Task: estimate the r2SCAN+rVV10 result for TaAu3Se4 (space group P-43m).
Answer: bulk modulus K 35 GPa

Q: What does DFT (r2SCAN) give for Ga4Ni3Co (space group I4/mmm)?
A: The bulk modulus K is 172 GPa.

Task: estimate the DFT (r2SCAN) result for OsTi7Ga8O28 (space group P1).
Answer: bulk modulus K 106 GPa

Q: What does DFT (r2SCAN) give for MnTi4 (space group I4/m)?
A: The bulk modulus K is 131 GPa.

Q: What does DFT (PBEsol) give for ZnCa2O3 (space group P-3m1)?
A: The bulk modulus K is 133 GPa.

Q: What does DFT (r2SCAN) give for Sn2GaPtBa (space group I4mm)?
A: The bulk modulus K is 68 GPa.

Task: estimate the DFT (r2SCAN) result for La2Ag7Al3 (space group P2/m).
Answer: bulk modulus K 88 GPa

Q: What does DFT (PBEsol) give for SnLu2Se (space group R-3m)?
A: The bulk modulus K is 67 GPa.

Task: estimate the DFT (r2SCAN) result for Ag4Cu2Y3 (space group C2/m).
Answer: bulk modulus K 73 GPa

Task: estimate the r2SCAN+rVV10 result for C5H6CoO4 (space group P2/c).
Answer: bulk modulus K 19 GPa

Task: estimate the r2SCAN+rVV10 result for BaCa2ZnSe4 (space group Cmcm).
Answer: bulk modulus K 48 GPa

Q: What does PET-OMat-S+D3(BJ) (machine-learned potential) give for Cs2GeI4 (space group I4/mmm)?
A: The bulk modulus K is 14 GPa.

Q: What does DFT (r2SCAN) give for Pt5ZnBi (space group P4/mmm)?
A: The bulk modulus K is 179 GPa.

Task: estimate the DFT (r2SCAN) result for Sc3MnAl3Si2 (space group P-62m).
Answer: bulk modulus K 102 GPa

Task: estimate the SevenNet-0 (machine-learned potential) result for Ta5V (space group P-3m1).
Answer: bulk modulus K 184 GPa

Q: What does DFT (r2SCAN) give for PtSrBaO4 (space group I4mm)?
A: The bulk modulus K is 129 GPa.

Task: estimate the DFT (PBEsol) result for Fe3Pt4Co (space group I4/mmm) (remark: not the ground state; doubtful).
Answer: bulk modulus K 240 GPa

Task: estimate the DFT (r2SCAN) result for Al3InN4 (space group Cm).
Answer: bulk modulus K 189 GPa

Task: estimate the EAM (force field) result for FePtCuNi2 (space group Pm).
Answer: bulk modulus K 155 GPa

Task: estimate the DFT (r2SCAN) result for SrO2 (space group C2/c).
Answer: bulk modulus K 68 GPa

Q: What does DFT (r2SCAN) give for chalcopyrite SnMgSb2?
A: The bulk modulus K is 40 GPa.

Q: What does DFT (r2SCAN) give for Ti5BaN6 (space group P4/nmm)?
A: The bulk modulus K is 165 GPa.

Q: What does DFT (r2SCAN) give for Ru2NbTaLa (space group I-4m2)?
A: The bulk modulus K is 142 GPa.

Task: estimate the PET-OMAD-S (machine-learned potential) result for Pd2TiZrSi4 (space group P4mm).
Answer: bulk modulus K 134 GPa